We ran r²SCAN on GdHg3 (P63/mmc, hexagonal) and found that its net magnetic moment μ is 0.0 μB per atom.
When Li2PdBr4 (C2/m, monoclinic) is calculated with r2SCAN+rVV10, the net magnetic moment μ is 0.0 μB per atom.
We ran HSE on corundum-type Mg4Ta2O9 (P-3c1, trigonal) and found that its net magnetic moment μ is 0.0 μB per atom.
When Li2Ti2Ir2GaSi (P-4m2, tetragonal) is calculated with r²SCAN, the net magnetic moment μ is 0.0 μB per atom.
We ran r²SCAN on MoCoNi4 (C2/m, monoclinic) and found that its net magnetic moment μ is 0.5 μB per atom.
We ran r2SCAN+U+rVV10 on RbNaVI6 (P312) and found that its net magnetic moment μ is 0.0 μB per atom.
We ran GGA-PBEsol on BaOsFeO6(11-20) (P312, trigonal) (d_slab = 10.2 Å) (remark: doubtful) and found that its net magnetic moment μ is 0.3 μB per atom.